Calculated properties

| formula | symmetry | method | result |
|---|---|---|---|
| Ti6Ir5Zn | C2/m, No. 12 | r²SCAN | DOS(EF) (with SOC) 0.43 per eV per atom; spin-orbit-corrected cohesive energy E_coh 5.95 eV per atom |
| HfPd6Au2 | C2/m, No. 12 | r²SCAN | DOS(EF) (with SOC) 0.34 per eV per atom |
| LaPdPtIn | P-3m1, No. 164 | r²SCAN | DOS(EF) (with SOC) 0.49 per eV per atom |
| La4Pd12Au | Im-3m, No. 229 | r²SCAN | DOS(EF) (with SOC) 0.25 per eV per atom |